First-principles data

r²SCAN+rVV10 run on cubic ScPt₃(100) grown on monoclinic As₂Te₃(100) finished: smallest cross-interface atomic separation = 2.36 Å, dipole potential step across the interface = 0.565 eV
r²SCAN+rVV10 run on hexagonal Ti₂AlN(0001) grown on tetragonal Bi₂O₂Se(103) finished: smallest cross-interface atomic separation = 1.95 Å
r²SCAN+rVV10 run on cubic LaZn(100) grown on hexagonal In₂Se₃(101̄0) finished: smallest cross-interface atomic separation = 2.73 Å
r²SCAN+rVV10 run on rhombohedral Y₂C(0001) grown on cubic YPtSb(110) finished: smallest cross-interface atomic separation = 2.78 Å, dipole potential step across the interface = 0.23 eV
r²SCAN+rVV10 run on Fd-3m PrMg2(110) on F-43m ZnS(110) finished: smallest cross-interface atomic separation = 2.46 Å, dipole potential step across the interface = -1.35 eV
r²SCAN+rVV10 run on cubic BeSe(100) grown on tetragonal Cu₂ZnSnS₄(100), coincidence cell 2 finished: smallest cross-interface atomic separation = 2.18 Å
r²SCAN+rVV10 run on trigonal SiO₂(101̄0) grown on tetragonal SnO₂(100) finished: smallest cross-interface atomic separation = 1.66 Å
r²SCAN+rVV10 run on rhombohedral Ni₃Se₂(101̄1) grown on tetragonal ZrSiO₄(110) finished: smallest cross-interface atomic separation = 2.07 Å, dipole potential step across the interface = 0.02 eV
r²SCAN+rVV10 run on tetragonal ZrSiS(001) grown on cubic Lu₂Ti₂O₇(100) finished: smallest cross-interface atomic separation = 2.19 Å, dipole potential step across the interface = -0.375 eV
r²SCAN+rVV10 run on Cmcm CaAg(111) on Pmn21 Te2SO7(110) finished: smallest cross-interface atomic separation = 2.16 Å, dipole potential step across the interface = -2.45 eV
r²SCAN+rVV10 run on orthorhombic PdSi(011) grown on orthorhombic Sr₃P₄(010) finished: smallest cross-interface atomic separation = 2.24 Å, dipole potential step across the interface = 1.51 eV
r²SCAN+rVV10 run on hexagonal Pd₂Si(101̄0) grown on hexagonal GaS(0001) finished: smallest cross-interface atomic separation = 2.42 Å, dipole potential step across the interface = 0.59 eV
r²SCAN+rVV10 run on cubic LaBi(100) grown on rhombohedral MoS₂(0001) finished: smallest cross-interface atomic separation = 3.17 Å, dipole potential step across the interface = -0.842 eV
r²SCAN+rVV10 run on TaN(112̄0) (P6̄m2) grown on orthorhombic ZrO₂(210) finished: smallest cross-interface atomic separation = 1.96 Å, dipole potential step across the interface = 1.52 eV
r²SCAN+rVV10 run on cubic Au(111) grown on tetragonal PtS(101) finished: smallest cross-interface atomic separation = 2.36 Å, dipole potential step across the interface = 0.0948 eV
r²SCAN+rVV10 run on hexagonal Ti₂GaN(101̄0) grown on cubic TiPtSn(110) finished: smallest cross-interface atomic separation = 2.53 Å, dipole potential step across the interface = -0.45 eV
r²SCAN+rVV10 run on tetragonal Y₂Ge₂O₇(001) grown on tetragonal BaS₃(001) finished: smallest cross-interface atomic separation = 2.59 Å
r²SCAN+rVV10 run on cubic Ta(100) grown on tetragonal NbP(001) finished: smallest cross-interface atomic separation = 2.66 Å
r²SCAN+rVV10 run on Fm-3m Pt(111) on P212121 ZnO2H2(010) finished: smallest cross-interface atomic separation = 2.11 Å, dipole potential step across the interface = 0.787 eV
r²SCAN+rVV10 run on trigonal AlPO₄(101̄0) grown on rhombohedral Fe₂O₃(011̄2), coincidence cell 2 finished: smallest cross-interface atomic separation = 1.75 Å
r²SCAN+rVV10 run on monoclinic NbAs₂(201̄) grown on rhombohedral CaCN₂(011̄2), coincidence cell 2 finished: smallest cross-interface atomic separation = 2.02 Å, dipole potential step across the interface = 1.41 eV
r²SCAN+rVV10 run on Fm-3m NdSb(100) on P4/nmm TmOI(001) finished: smallest cross-interface atomic separation = 3.79 Å, dipole potential step across the interface = 0.34 eV
r²SCAN+rVV10 run on cubic Mo(111) grown on rhombohedral Bi₂Te₂Se(0001) finished: smallest cross-interface atomic separation = 2.79 Å
r²SCAN+rVV10 run on cubic Li(110) grown on cubic ScPdSb(110) finished: smallest cross-interface atomic separation = 2.53 Å, dipole potential step across the interface = -0.779 eV
r²SCAN+rVV10 run on cubic NiSi₂(111) grown on orthorhombic BaSi₂O₅(100) finished: smallest cross-interface atomic separation = 3.37 Å, dipole potential step across the interface = 0.58 eV
r²SCAN+rVV10 run on cubic Ca(100) grown on cubic K₂Te(110), coincidence cell 3 finished: smallest cross-interface atomic separation = 3.12 Å, dipole potential step across the interface = 0.874 eV
r²SCAN+rVV10 run on cubic Ta(100) grown on orthorhombic MgSiN₂(100) finished: smallest cross-interface atomic separation = 2.07 Å, dipole potential step across the interface = 0.95 eV
r²SCAN+rVV10 run on cubic C(100) grown on tetragonal Rb₂HgO₂(001) finished: smallest cross-interface atomic separation = 3.20 Å
r²SCAN+rVV10 run on hexagonal C(0001) grown on cubic AgI(110) finished: smallest cross-interface atomic separation = 3.56 Å, dipole potential step across the interface = -0.151 eV
r²SCAN+rVV10 run on cubic TbMg(110) grown on cubic PbSe(110) finished: smallest cross-interface atomic separation = 2.58 Å, dipole potential step across the interface = -0.434 eV
r²SCAN+rVV10 run on Pm-3n V3Sb(111) on I41/amd TbVO4(100) finished: smallest cross-interface atomic separation = 1.92 Å, dipole potential step across the interface = -0.742 eV
r²SCAN+rVV10 run on orthorhombic Pd₃S(001) grown on tetragonal CuBS₂(110) finished: smallest cross-interface atomic separation = 2.15 Å, dipole potential step across the interface = 0.13 eV